When Pm-3m YbHg(110) on Fd-3m La2Zr2O7(110) is calculated with r²SCAN+rVV10, the shortest distance across is 2.21 Å and the interface dipole is 0.99 eV.